(010) Ti<sub>4</sub>Ir<sub>3</sub> surface [P-1, no. 2], d<sub>slab</sub> = 11.5 Å | PBEsol | work function 4.2 eV
(11-20) Fe<sub>2</sub>Zn surface [P-3m1, no. 164] | r²SCAN+rVV10 | work function 4.8 eV
(21-31) Hf<sub>2</sub>TaW<sub>3</sub> surface [R-3m, no. 166] | r2SCAN | work function 3.7 eV
(101) BaCuSbF surface [P4/nmm, no. 129] | r²SCAN+rVV10 | work function 4.0 eV
(010) TiNb<sub>3</sub>B<sub>4</sub> surface [Pmm2, no. 25], top layer Nb<sub>2</sub>B<sub>2</sub>, then TiNbB<sub>2</sub> | r2SCAN | work function 4.0 eV
(001) Sc<sub>4</sub>RuPt<sub>3</sub> surface [P4/mmm, no. 123], top layer Sc, then Ru | r2SCAN | work function 3.0 eV
Ti4Co3 [P63/m], (0001) surface, 10.5 Å film | optB86b-vdW | work function 4.1 eV
IrNiCuAl, (110) film, approximately 8 Å thick, with Pt on the outermost Al sites | PBEsol | work function 5.3 eV